Calculated properties

Q: What does r²SCAN+rVV10 with HSE06 band edges give for F on Te's site in Ba2OTe in P4/nmm?
A: The E<sub>ZPL</sub> (hole capture, initial charge 0) is 2.35 eV, the relaxation energy for hole capture in charge state 0 is 0.67 eV, the luminescence band maximum for radiative capture of a hole by the defect with charge 0 is 1.68 eV and the spectral width of the emission at T = 300 K (h⁺ capture, initial q = 0) is 0.45 eV.

Task: estimate the r2SCAN result for intermetallic Ti<sub>5</sub>PdIn<sub>4</sub> in P4/mmm.
Answer: energy above the convex hull 16 meV atom⁻¹, E<sub>coh</sub> per atom 4.02 eV per atom and density 7.29 g/cc

Task: estimate the r2SCAN result for Hf7N8 in P-1.
Answer: Fermi-level density of states 0.20 per eV per atom

Task: estimate the PET-MAD-S 1.6 (machine-learned potential) result for Li<sub>2</sub>ScTlS<sub>2</sub>Se<sub>2</sub> in P1.
Answer: average volume per atom 25.0 Å^3/atom